We ran PBEsol+DMFT on V2Se3 (R-3c) (remark: not the ground state) and found that its γ is 23.085 mJ/(mol K²).